DFT results

| formula | space group | case | method | remark | result |
|---|---|---|---|---|---|
| Pt3SSe5 | P31m | - | MACE-MPA-0+D3(BJ) (machine-learned potential) | doubtful: it relaxed to a cell whose proportions differ from the given one's by over 8% | Hill-averaged shear modulus GH 36.03 GPa; modulus of elasticity (Hill average) 92.16 GPa; elastic stiffness constant C11 209.6 GPa; elastic stiffness constant C12 92.39 GPa; elastic stiffness constant C13 53.77 GPa; elastic stiffness constant C33 44.07 GPa |
| Y2Cu2O5 | Pna21 | temperature: 300 | Boltzmann equation in PET-OMat, on a structure that the potential relaxed and DFT didn't | without scattering by spins | average lattice thermal conductivity at room temperature from the Boltzmann transport equation with a machine-learned potential 6.57 W/(m·K); average lattice thermal conductivity without isotope scattering at room temperature from the Boltzmann transport equation with a machine-learned interatomic potential 6.61 W/(m·K) |
| ordered Zr0.75Ti0.25S2 | R-3m | free-standing 2D crystal, 1 layer | r2SCAN+D3(BJ) | - | cleavage energy Ecl 0.32 J/m2 |
| Ca3SnTe4 | P4/mmm | - | r2SCAN+rVV10 | - | Pugh's ratio B/G 1.60; longitudinal speed of sound 4.03 km s⁻¹; shear wave velocity 2.35 km s⁻¹; average speed of sound 2.61 km s⁻¹; Debye characteristic temperature 244 K; minimum lattice thermal conductivity 0.48 W/(m·K) |
| SrZn2 | Imma | - | r2SCAN | - | wavenumber shift per unit pressure of the highest-lying mode 5.3 cm-1/GPa; −d ln ω_max/d ln V 1.40; minimum mode Grüneisen parameter for frequencies at or above 50 cm-1 0.9; B0 39 GPa |
| V3HfCN3 | I4mm | on the lattice of Ti3HfCN3 | r2SCAN | - | average DOS within approximately ±0.2 eV of the Fermi level 0.598 states/eV per atom; spin polarization near the Fermi level 52.42 %; largest local spin magnetic moment μ_spin 1.232 μB |
| Mn3CoPt4 | C2/m | - | PET-OMat-S (machine-learned potential) | not the ground state | lowest optical-branch frequency at the BZ center (negative for an imaginary mode) 80.68 cm-1 |
| Cs2SiTe4 | C2/m | - | r2SCAN+rVV10 | - | DOS effective mass md* of the conduction band 1.0 m₀; CB effective density of states at room temperature 2.5e+19 cm⁻³; energy separation to the next conduction band 0.30 eV; effective mass of holes 0.86 m₀; m*_DOS,h 1.8 m₀; effective density of states at the valence band edge at room temperature 5.9e+19 cm⁻³ |
| HgInPSe | R3m | - | r2SCAN+rVV10 | - | root mean square atomic displacement (Se, ∥ c, 298 K) 0.113 Å; rms vibrational amplitude of selenium in a direction perpendicular to c at 298 K 0.149 Å |
| NbReCo | Imma | - | r2SCAN | - | theoretical density 12.71 g/cc; energy relative to competing phases 88 meV atom⁻¹; atomization energy per atom 6.38 eV per atom; N(EF) 0.51 per eV per atom |
| amorphous As39Ge26S35 | - | - | r2SCAN+rVV10 | a learned potential made the glass | mass per unit volume 3.88 g/cc |
| Lu4CS3 | I4/mmm | - | PBEsol | - | lowest optical-branch frequency at the BZ center (negative for an imaginary mode) 77.27 cm-1; basal-plane ρe-ph at room temperature 19.10 μΩ cm; phonon-limited resistivity along the c axis at room temperature 25.64 μΩ cm; λe-ph 0.424; electronic MFP λe (T = 300 K) 7.627 nm |
| K2SrZrSe4 | P2/m | - | r2SCAN+rVV10 | - | hole effective mass along b 0.28 m₀; hole effective mass at 2 degrees from the crystallographic a direction 0.89 m₀; hole effective mass mh* at 2° from the (001) normal 2.5 m₀ |
| Y2PdGa2 | P4/mbm | - | r2SCAN | - | interband contribution to ε2 at 3 eV 11; interband contribution to ε2 at 5 eV 8.1 |
| Li2Ni3As | R-3m | - | PET-OMat-S (machine-learned potential) | - | formation enthalpy -0.31 eV per atom |
| CrPt9Al2 | P4/mmm | - | r2SCAN | - | NN Cr–Pt separation 2.75 Å; NN Pt–Al separation 2.75 Å; smallest platinum–platinum separation d_min 2.75 Å |
| BaRaCaSO6 | F-43m | - | r2SCAN+D3(BJ) | - | lowest optical-branch frequency at the BZ center (negative for an imaginary mode) 120.3 cm-1; average electronic part of the relative permittivity 3.906; n∞ (orientational average) 1.976; optical anisotropy Δn (ne − no) 0.000 |
| Ag3CuTl4Te8 | P-4 | - | r2SCAN | - | cell volume per atom 34.3 Å^3/atom |
| CsPtO2 | Cmcm | - | r2SCAN+rVV10 | - | bandgap pressure coefficient αP -5.0 meV/GPa; calculated ∂Eg/∂(ln V) 0.11 eV; calculated volume deformation potential of the minimum direct band gap 0.15 eV; log-log slope of magnetic moment versus volume 0.14; bulk modulus −V(∂P/∂V) 21.1 GPa |
| F-43m CuBr(110) on P-4m2 InGaAs2(112) [zincblende (110)] | - | - | r2SCAN+rVV10 with HSE06 band edges | not checked against measurements | ΔEv (CuBr relative to InGaAs2) -0.59 eV; ΔEc (CuBr relative to InGaAs2) 1.03 eV |
| fcc gold(111) on tetragonal copper zinc germanium selenide (103) | - | - | r2SCAN+rVV10 | this method failed a lab check: work of separation | work of separation 0.909 J/m2 |
| La2ZnGe2 | C2/m | - | r2SCAN | - | Bader volume averaged over La sites 24.4 Å³; Bader volume averaged over Zn sites 19.3 Å³; Bader volume averaged over Ge sites 28.2 Å³ |
| NbPO5 | P4/nmm | +1.6% biaxial strain in the (100) plane, other dimensions held | r2SCAN | - | strain energy per atom 4.898 meV atom⁻¹; average of the two in-plane principal stresses (tension taken as positive) 3.840 GPa |
| a-Al0.74Sr0.26O1.37 | - | - | r2SCAN+rVV10 | a learned potential made the glass | mean Born effective charge of aluminum 2.57 e; mean Born effective charge of oxygen -1.85 e; mean Born effective charge of strontium 2.43 e |